First-principles data

crystal, symmetry, case, theory, remark, result
Li2TlSbBr6, R-3, -, r2SCAN+rVV10 shifted to the HSE06 gap, -, onset of direct absorption at 1 per μm 3.06 eV; calculated onset above band gap 0.11 eV; onset of direct absorption at 10 per μm 3.37 eV; direct absorption at 589 nm 0.00 per μm; efficiency of an ideal solar cell 0.5 μm thick by direct absorption 4.0 %
Au1 In1 Se3 Sn1, "Cmcm, #63", hole carriers, HSE06 + SOC, -, Seebeck coefficient at 600 K (doping 1e+18 per cm³) 499 μV/K; Seebeck coefficient at 600 K (doping 1e+19 per cm³) 321 μV/K; Seebeck coefficient at 600 K (doping 1e+20 per cm³) 144 μV/K; Seebeck coefficient at 600 K (doping 1e+21 per cm³) 35 μV/K
Ag4Pt4Bi, I4/mmm, -, PET-OMat-S (machine-learned potential), -, bulk modulus 125 GPa
monoclinic hafnium oxide, -, Mg on the Hf site adjacent to a vacant O site (MgHf–VO), HSE06, the host may rearrange around Mg_Hf–v_O(+2); the host may rearrange around Mg_Hf(+2), binding energy (positive if they attract) (Fermi level at the host's own trapped hole's level) 0.52 eV
CsNaPtSb2, Cmcm, -, r2SCAN+rVV10, -, volume 31 Å³ per atom
Ba2 Br1 Sb1, "Fd-3m, #227", -, r2SCAN+rVV10, -, calculated band gap 1.0 eV
R3m MoS2(0001) deposited on P-421m AgYTe2(100), -, -, r2SCAN+rVV10 with HSE06 band edges, -, valence offset (film less substrate) 0.215 eV; conduction offset (film less substrate) 0.189 eV
Al1 In1 Mg1 O4, "R3m, #160", -, mBJ, -, hole mass (harmonic mean over directions) 3.032 m_e
Al8 V1 W2, "C2/m, #12", -, r2SCAN, -, shear modulus 105 GPa; Young's modulus 252 GPa; Poisson ratio 0.21; density 6.49 g/cm³; hydrostatic bulk modulus 141 GPa
Ge1 Hf1 O3, "P4mm, #99", -, sX-LDA, -, onset of strong absorption (10 per μm) 4.295 eV; reflectance at 589 nm 16.08 %; refractive index at 589 nm 2.339; extinction coefficient at 589 nm 0.000; refractive index at 193 nm 3.071; extinction coefficient at 193 nm 1.276
In1 Zr3, "Pm-3n, #223", -, HSE06, -, calculated band gap 0.0 eV
MnFe2Se4, C2/m, -, r2SCAN, -, nearest neighbours (Fe–Se) 2.39 Å; nearest neighbours (Mn–Se) 2.59 Å